First-principles data

Within r2SCAN, Pd$_3$Zn (Pmmn) is found to have a resistivity times mean free path along worst axis of 22.0 ×10⁻¹⁶ Ω m².